DFT results

KZnAlF<sub>6</sub> [Pnma] was studied in r2SCAN, where its avg. Bader vol. (K) equals 20.6 Å^3, its avg. Bader vol. (Zn) equals 8.6 Å^3, its avg. Bader vol. (Al) equals 3.0 Å^3 and its avg. Bader vol. (F) equals 13.8 Å^3.

InSnSb [R3m] was studied in r2SCAN+rVV10, where its avg. Bader vol. (In) equals 26.5 Å^3, its avg. Bader vol. (Sn) equals 27.8 Å^3 and its avg. Bader vol. (Sb) equals 32.9 Å^3.

Within r2SCAN+rVV10, 3R-tantalum disulphide [R3m] is found to have an avg. Bader vol. (Ta) of 12.6 Å^3 and an avg. Bader vol. (S) of 23.2 Å^3.

VZn<sub>2</sub> [Cmcm] was studied in r2SCAN, where its avg. Bader vol. (V) equals 12.4 Å^3 and its avg. Bader vol. (Zn) equals 14.7 Å^3.